- Hf6Os5Ag2 (space group I4/mmm, tetragonal): r²SCAN cell volume V 451.4 Å³, number of atoms in the cell 26
- Zn4SeSTe2 (space group Aem2, orthorhombic): optPBE-vdW conventional cell volume 825.5 Å³, number of atoms in the cell 32
- MoSeS (space group Pm): PET-MAD-S 1.6+D3(BJ) (machine-learned potential) unit cell volume (Z = 2) 115.5 Å³
- WCo2 (space group Fd-3m, cubic): r²SCAN (remark: doubtful) unit cell volume 294.7 Å³, number of atoms in the cell 24
- Rb2SrSe2O8 (space group R-3m): PBEsol unit cell volume (hexagonal axes, Z = 3) 626.7 Å³
- CdSnSe (space group Cmme, orthorhombic): PBEsol unit cell volume 300.7 Å³, number of formula units Z 4, volume per atom 25.06 Å³
- LaScSe2O2 (space group Aea2): r²SCAN volume of the conventional unit cell (24 atoms) 450.0 Å³, volume per atom 18.75 Å³
- Ta2Se5 (space group Cmmm, orthorhombic): SCAN+rVV10 unit cell volume 389.5 Å³, number of atoms in the cell 14
- Pd2TeCl2 (space group Ibam, orthorhombic): r²SCAN+rVV10 unit cell volume (20 atoms) 500.0 Å³
- Ba2ZrSnO6 (space group P4/mmm, tetragonal): PBE volume of the conventional unit cell 149.2 Å³, number of atoms in the cell 10
- ScAuIn (space group P-62m): SevenNet-0 (machine-learned potential) conventional cell volume 189.5 Å³, number of atoms in the cell 9
- Cs3Sb2Cl9 (space group Pnma): r²SCAN+rVV10 volume of the unit cell 1776 Å³, number of formula units Z 4
- KCrVO6 (space group P21): r²SCAN+rVV10 cell volume 244.3 Å³, number of atoms in the cell 18
- BiCuP2Se6 (space group C2/c): HSE06+D3 cell volume V 934.4 Å³, number of atoms in the cell 40
- PbCdBr4 (space group R-3m, rhombohedral): HSE06+D3 unit cell volume (hexagonal axes) 1108 Å³, number of atoms in the cell 36
- MgTiAg4 (space group Cmmm): LDA unit cell volume 193.4 Å³, number of formula units Z 2
- rock-salt YAs (space group Fm-3m): PET-OMAD-S (machine-learned potential) cell volume 190.0 Å³, number of formula units Z 4, volume per atom 23.75 Å³
- VZn3 (space group P63/mmc, hexagonal): AM05 cell volume V (Z = 2) 106.0 Å³
- LiMgAs (space group F-43m, cubic): HSE06 unit cell volume (12 atoms) 234.2 Å³
- CuAgC (space group P3, trigonal): r²SCAN unit cell volume (72 atoms) 931.0 Å³, volume per atom 12.93 Å³
- Ga4SbAs3 (space group P-43m, cubic): PET-OMAD-S (machine-learned potential) unit-cell volume 192.9 Å³, number of formula units Z 1, volume per atom 24.12 Å³
- Tl2CaCl4 (space group Pbca): r²SCAN+rVV10 unit-cell volume (Z = 4) 874.2 Å³
- full-Heusler LiPd2Ge: PBE+rVV10L cell volume V 221.7 Å³, number of formula units Z 4
- Ca6Pd2O (space group P21/c, monoclinic): r²SCAN unit cell volume (18 atoms) 468.2 Å³